DFT results

1. Cd2OS (space group I-42d): derived from AMSET without the carriers' screening of phonons (r2SCAN's bands fitted to HSE06's, with spin-orbit coupling), and from the phonons' Boltzmann equation (r2SCAN) ZT at optimal n-type doping (T = 300 K, calculated κ$_L$) 0.0129
2. Tl$_3$Pb$_2$CeTe$_6$ (space group C2/m, monoclinic): r2SCAN+rVV10 n(Tl 6s) per atom summed over filled states 1.8, Tl 6s-band center vs. E$_F$ (occupied states) -4.59 eV, n(Tl 6p) per atom summed over filled states 1.2, n(Pb 6s) per atom summed over filled states 1.9, Pb 6s-band center vs. E$_F$ (occupied states) -7.27 eV, n(Pb 6p) per atom summed over filled states 1.8